DFT results

Crystal; Theory; Remark; Result
Ni(111) on MoN(10−10) (δ-MoN structure); r²SCAN+rVV10; -; "ideal work of separation (W_sep) 3.01 J/m2; work of adhesion (limited to the metal's work of cohesion) 3.01 J/m2; contact angle θ 77 degrees; interface spacing 1.61 angstrom"
P21/c ZnAs2(100) on Pm-3m Sr3BiN(110); r²SCAN+rVV10; -; "separation work 0.94 J/m2; minimum distance across the interface d_min 1.86 angstrom; interfacial dipole 2.18 eV"
CoSi (100) (P213)/TiW (100) (Fd-3m) [bcc (100)] junction; r²SCAN+rVV10; -; "separation work 4.62 J/m2; minimum distance across the interface d_min 2.44 angstrom; Φ(CoSi) − Φ(TiW) 0.79 eV"
Ar (100) (Fm-3m)/BaTiF6 (10-10) (R-3m) junction; r²SCAN+rVV10; -; "separation work 0.0848 J/m2; minimum distance across the interface d_min 3.35 angstrom; interfacial dipole 0.0252 eV"
R-3m Ba3Nb2O8(01-12) on P-3m1 Pr2O2S(01-11); r²SCAN+rVV10; -; "separation work 0.80 J/m2; minimum distance across the interface d_min 2.46 angstrom; interfacial dipole -1.03 eV"
SrMg (111) (Pm-3m)/SrAu2O4 (100) (I41/a) junction; r²SCAN+rVV10; this method failed a lab check: work of separation; separation work 4.90 J/m2
Cu2MgSiSe4 (110) (Pmn21)/CaO (100) (Fm-3m) junction; r²SCAN+rVV10; -; "separation work 0.547 J/m2; minimum distance across the interface d_min 1.96 angstrom; interfacial dipole 1.66 eV"
NiAl (111) (Pm-3m)/Ta6S (001) (C2/c) junction; r²SCAN+rVV10; -; "separation work 4.68 J/m2; minimum distance across the interface d_min 2.41 angstrom; Φ(NiAl) − Φ(Ta6S) 0.75 eV"
CoSi2 (110) (Fm-3m)/CuI (11-20) (P63mc) junction; r²SCAN+rVV10; this method failed a lab check: work of separation; separation work 1.07 J/m2
RbN3 (100) (I4/mcm)/Ge2Sb2Te5 (0001) (P-3m1) junction; r²SCAN+rVV10; -; "separation work 0.22 J/m2; minimum distance across the interface d_min 3.41 angstrom; interfacial dipole -0.24 eV"
GdScO3 (100) (Pnma)/BaSrTi2O6 (100) (I4mm) [perovskite (110)] junction; r²SCAN+rVV10; -; "separation work 2.83 J/m2; minimum distance across the interface d_min 1.98 angstrom; interfacial dipole -0.109 eV"
Ir (001)–Sc2Si2O7 (111) interface; r²SCAN+rVV10; this method failed a lab check: a work of adhesion's change between two substrates; "ideal work of separation (W_sep) 1.27 J/m2; work of adhesion (limited to the metal's work of cohesion) 1.27 J/m2; contact angle θ 130 degrees"
Zr (0001) (P63/mmc)/WS2 (0001) (P63/mmc) junction, fit 2; r²SCAN+rVV10; this method failed a lab check: work of separation; separation work 1.49 J/m2
Sr2Ta2O7 (010) (Cmcm)/LaCrO3 (100) (Pnma) junction; r²SCAN+rVV10; -; "separation work 1.16 J/m2; minimum distance across the interface d_min 2.37 angstrom; interfacial dipole -1.57 eV"
GaSe (0001) (P63/mmc)/CdS (11-20) (P63mc) junction; r²SCAN+rVV10; -; "separation work 0.230 J/m2; minimum distance across the interface d_min 3.54 angstrom; interfacial dipole -0.314 eV"
La2O2Se (0001) (P-3m1)/InSe (0001) (P63/mmc) junction; r²SCAN+rVV10; -; "separation work 0.408 J/m2; minimum distance across the interface d_min 3.39 angstrom; interfacial dipole 0.156 eV"
Cu2SnS3 (010) (Cc)/PbSe (110) (Fm-3m) junction; r²SCAN+rVV10; -; "separation work 0.60 J/m2; minimum distance across the interface d_min 2.58 angstrom; interfacial dipole 0.58 eV"
Nb3Sn (100) (Pm-3n)/YZn (100) (Pm-3m) junction; r²SCAN+rVV10; -; "separation work 3.01 J/m2; minimum distance across the interface d_min 2.51 angstrom; Φ(Nb3Sn) − Φ(YZn) -0.67 eV"
Mg2Sn (111) (Fm-3m)/Ba4Sb2O (101) (I4/mmm) junction; r²SCAN+rVV10; -; "separation work 0.74 J/m2; minimum distance across the interface d_min 1.93 angstrom; interfacial dipole 1.46 eV"
NbSi2 (0001) (P6222)/ZnTe (110) (F-43m) junction; r²SCAN+rVV10; this method failed a lab check: work of separation; separation work 1.12 J/m2
MgGeN2 (010) (Pna21)/MgIn2S4 (100) (Fd-3m) junction; r²SCAN+rVV10; -; "separation work 1.15 J/m2; minimum distance across the interface d_min 2.00 angstrom; interfacial dipole -0.96 eV"
ZrN (100) (Fm-3m)/AlInN2 (010) (Pmc21) [wurtzite (10-10)] junction; r²SCAN+rVV10; this method failed a lab check: work of separation; separation work 2.18 J/m2
SrTiO3 (100) (Pm-3m)/ZnTe (100) (F-43m) junction; r²SCAN+rVV10; -; "separation work 0.76 J/m2; minimum distance across the interface d_min 1.93 angstrom; interfacial dipole -2.71 eV"
Sn (100)–TaN-terminated Ta2N (10−11) interface; r²SCAN+rVV10; -; "ideal work of separation (W_sep) 1.88 J/m2; work of adhesion (limited to the metal's work of cohesion) 1.19 J/m2; contact angle θ 0 degrees; interface spacing 2.08 angstrom"